First-principles data

1. BiTiZr (space group Cmcm, no. 63): r²SCAN E_above_hull 113 meV atom⁻¹, atomization energy per atom 4.48 eV per atom, density of states at the Fermi energy 0.52 per eV per atom, bare Sommerfeld coefficient 3.69 mJ/(mol K²), ρ_calc 8.95 g/cm^3, formation enthalpy with spin-orbit coupling -0.223 eV per atom
2. GaFeCr2 (space group F-43m, no. 216): PBEsol+DMFT γ_el 20.012 mJ/(mol K²)
3. Mg3ZnIn2 (space group Ibam): r²SCAN E_above_hull 91 meV atom⁻¹, atomization energy per atom 1.95 eV per atom, density of states at the Fermi energy 0.33 per eV per atom, bare Sommerfeld coefficient 4.62 mJ/(mol K²), ρ_calc 4.58 g/cm^3
4. Zn3Au4Ti (space group P4/mmm, no. 123): PBEsol+DMFT γ_el 11.288 mJ/(mol K²)
5. Sn3AlPt4Y2 (space group P-4m2, no. 115): r²SCAN E_above_hull 139 meV atom⁻¹, atomization energy per atom 5.35 eV per atom, density of states at the Fermi energy 0.50 per eV per atom, bare Sommerfeld coefficient 11.7 mJ/(mol K²), ρ_calc 10.68 g/cm^3, formation enthalpy with spin-orbit coupling -0.893 eV per atom
6. Ti2VSiC4 (space group P3m1, no. 156): PBEsol+DMFT γ_el 8.176 mJ/(mol K²)
7. Sr2YSbO6 (space group R-3): r²SCAN constant-volume heat capacity (Cv, 50 K) 44 J/(mol K), constant-volume heat capacity (Cv, 100 K) 101 J/(mol K), constant-volume heat capacity (Cv, 200 K) 168 J/(mol K), constant-volume heat capacity (Cv, 298 K) 201 J/(mol K), constant-volume heat capacity (Cv, 600 K) 235 J/(mol K), constant-volume heat capacity (Cv, 1000 K) 244 J/(mol K)
8. D0a Ni3Mo: r²SCAN constant-volume heat capacity (Cv, 50 K) 14.4 J/(mol K), constant-volume heat capacity (Cv, 100 K) 52.0 J/(mol K), constant-volume heat capacity (Cv, 200 K) 83.2 J/(mol K), constant-volume heat capacity (Cv, 298 K) 91.6 J/(mol K), constant-volume heat capacity (Cv, 600 K) 97.6 J/(mol K), constant-volume heat capacity (Cv, 1000 K) 99.2 J/(mol K)
9. ZnNi4 (10-11) (space group R-3m, no. 166), 4.3 Å slab: PBEsol+DMFT γ_el 133.45 mJ/(mol K²)
10. PtNiS2 (space group P41, no. 76): PET-MAD, harmonic, at constant volume, on a structure that the potential relaxed and DFT didn't MLIP harmonic C_V(298 K) 85.6 J/(mol K)
11. Cr2WTa (space group Fm-3m, no. 225): r²SCAN lowest q = 0 optical phonon frequency ν_opt (minus sign if imaginary) 174.6 1/cm, mean coefficient of linear thermal expansion at T = 300 K 5.451 ppm/°C, macroscopic Grüneisen parameter at 300 K 1.619, molar heat capacity at constant pressure and 300 K 93.28 J/(mol K), entropy at 298.15 K 111.36 J/(mol K)
12. PdNiBaAs2 (space group I-4m2, no. 119): r²SCAN E_above_hull 57 meV atom⁻¹, atomization energy per atom 4.05 eV per atom, density of states at the Fermi energy 0.69 per eV per atom, bare Sommerfeld coefficient 8.10 mJ/(mol K²), ρ_calc 7.00 g/cm^3
13. Ni2HfAs2 (space group P-3m1, no. 164): PBEsol+DMFT γ_el 7.485 mJ/(mol K²)
14. PtMn2BiO8 (space group Cmmm, no. 65): r2SCAN+U E_above_hull 93 meV atom⁻¹, density of states at the Fermi energy 0.09 per eV per atom, bare Sommerfeld coefficient 2.6 mJ/(mol K²), ρ_calc 8.06 g/cm^3, formation enthalpy with spin-orbit coupling -1.307 eV per atom
15. Ga2ZnPdSc4 (space group R-3m, no. 166): r²SCAN E_above_hull 9 meV atom⁻¹, atomization energy per atom 4.10 eV per atom, density of states at the Fermi energy 0.45 per eV per atom, bare Sommerfeld coefficient 8.40 mJ/(mol K²), ρ_calc 5.52 g/cm^3
16. Hg2InCl (space group Cmcm): r2SCAN+rVV10 E_above_hull 27 meV atom⁻¹, atomization energy per atom 1.84 eV per atom, density of states at the Fermi energy 0.13 per eV per atom, bare Sommerfeld coefficient 1.20 mJ/(mol K²), ρ_calc 8.57 g/cm^3, formation enthalpy with spin-orbit coupling -0.468 eV per atom
17. Al9Mn2Ba (space group P6/mmm, no. 191): r²SCAN E_above_hull 38 meV atom⁻¹, atomization energy per atom 3.62 eV per atom, density of states at the Fermi energy 0.26 per eV per atom, bare Sommerfeld coefficient 7.3 mJ/(mol K²), ρ_calc 3.61 g/cm^3
18. CuSrAs (space group P63/mmc, no. 194): r2SCAN, harmonic, at constant volume lattice specific heat at 298 K in the harmonic approximation (r2SCAN) 72.0 J/(mol K)
19. La4SiPBr2 (space group P2/m): r2SCAN+rVV10 E_above_hull 0.0 meV atom⁻¹, atomization energy per atom 5.12 eV per atom, density of states at the Fermi energy 0.48 per eV per atom, bare Sommerfeld coefficient 9.12 mJ/(mol K²), ρ_calc 5.48 g/cm^3
20. Al3Zr5Sc (space group P63/mcm, no. 193): r²SCAN E_above_hull 18 meV atom⁻¹, atomization energy per atom 5.19 eV per atom, density of states at the Fermi energy 0.72 per eV per atom, bare Sommerfeld coefficient 15.30 mJ/(mol K²), ρ_calc 5.20 g/cm^3
21. SrCuTe2O6 (space group C2/c, no. 15): r²SCAN lattice vibrational entropy at 50 K 30 J/(mol K), lattice vibrational entropy at 100 K 86 J/(mol K), lattice vibrational entropy at 200 K 181 J/(mol K), lattice vibrational entropy at 298 K 255 J/(mol K), lattice vibrational entropy at 600 K 407 J/(mol K), lattice vibrational entropy at 1000 K 529 J/(mol K)
22. Ni2Fe4GeSi (space group P-4m2, no. 115): r²SCAN E_above_hull 29 meV atom⁻¹, atomization energy per atom 4.78 eV per atom, density of states at the Fermi energy 0.43 per eV per atom, bare Sommerfeld coefficient 8.16 mJ/(mol K²), ρ_calc 8.01 g/cm^3
23. amorphous Ge50Pb50 oxide: r2SCAN+rVV10 (remark: a learned potential made the glass) S_vib(300 K) 3.16 k_B per atom, zero-point energy per atom 61.7 meV atom⁻¹
24. CaBaS2 (space group R-3m, no. 166): r²SCAN lowest q = 0 optical phonon frequency ν_opt (minus sign if imaginary) 106.8 1/cm, mean coefficient of linear thermal expansion at T = 300 K 13.15 ppm/°C, in-plane (⊥ c) coefficient of linear thermal expansion at 300 K 13.43 ppm/°C, α_c at 300 K 12.61 ppm/°C, macroscopic Grüneisen parameter at 300 K 1.440, molar heat capacity at constant pressure and 300 K 95.96 J/(mol K)